DFT results

compound  symmetry  case  method  result
Cu2O  Pn-3m  -  PET-OMat-S (machine-learned potential)  lowest optical-branch frequency at the BZ center (negative for an imaginary mode) 43.53 1/cm
Al4Sb3P  P-43m  -  PBEsol  mass density 3.898 g/cm³; avg. NN distance rNN 2.518 Å; lattice parameter a 5.989 Å; mean interatomic distance between antimony and its 4 nearest neighbouring atoms 2.649 Å; mean interatomic distance between phosphorus and its 4 nearest neighbouring atoms 2.439 Å
Ta2Fe  I4/mcm  -  r²SCAN  mass density 14.73 g/cm³; signed distance to the hull of all other phases (positive above) 58 meV/atom; atomization energy per atom 6.87 eV per atom; density of states at the Fermi energy 0.80 per eV per atom
Lu2Co9Pt7  P4/mmm  -  PBEsol  mass density 15.45 g/cm³; density of states at the Fermi energy 0.99 per eV per atom
MoVC2  R3m  -  PBEsol  volume 11.8 Å³ per atom
WMoSi4  Cmmm  neutral Si_Mo defect, periodic cell with 36 atoms  PBE  electronic DOS in a window of about ±0.4 eV centered on the Fermi energy 0.241 states/eV per atom
Cd3In  Pm-3m  -  PBEsol with the coupling to phonons  Sommerfeld coefficient 5.18 mJ/(mol K²)
CsHf(OH)5  P-1  -  r²SCAN  mass density 4.46 g/cm³; signed distance to the hull of all other phases (positive above) 39 meV/atom; atomization energy per atom 4.58 eV per atom
RbKCuP(100) surface  Pbcm  -  HSE06, with the vacuum from r2SCAN+rVV10  HSE06 ionization potential of the most stable surface 1.46 eV; surface HSE06 electron affinity -0.47 eV
CdZnTe2  P3m1  -  PBEsol  elastic tensor component C33 86.47 GPa; elastic tensor component C44 14.57 GPa; ν (Hill average) 0.329; longitudinal sound speed in the polycrystalline material 3.432 km s⁻¹; polycrystalline shear wave velocity 1.731 km s⁻¹; Debye characteristic temperature from elastic data 183.8 K
TlAcSe2  Fm-3m  -  optB86b-vdW  mass density 8.91 g/cm³; signed distance to the hull of all other phases (positive above) 84 meV/atom
HfZrO4 (HZO)  Cmmm  (100) facet, film thickness 13.7 Å  PBEsol  conduction band minimum below the vacuum level 3.73 eV
Ti4S4TeSe3  P3m1  2D form, 3-layer-thick film  PBE+D3(BJ)  energy of cleavage 0.56 J/m²
orthorhombic calcium metaplumbate  -  -  DD-r2SCANH with spin-orbit coupling  theoretical band gap 2.18 eV
CsScI3  P63/mmc  -  HSE06  theoretical band gap 1.17 eV
NaCoF4  P21/c  -  r²SCAN  enthalpy of formation -2.50 eV per atom